First-principles data

## rhombohedral WS$_2$
HSE06+D3(BJ) results
volume of the unit cell (hexagonal axes): 150.6 Å³
number of atoms in the cell: 9

## Cu2NiSnS4 (Fmm2)
PET-OMat-S (machine-learned potential) results
volume of the unit cell: 616.8 Å³
number of formula units Z: 4

## TlPF6 (R-3m)
optB88-vdW results
volume of the unit cell (hexagonal axes): 356.8 Å³
number of formula units Z: 3

## cubic SnO$_2$ (Pa$\bar{3}$)
PET-OMAD-S (machine-learned potential) results
volume of the unit cell: 133.5 Å³
number of formula units Z: 4